Calculated properties

r2SCAN gives AgAlSe2 [P42/m] a lowest zone-center optical phonon frequency (negative if imaginary) of 32.80 cm-1.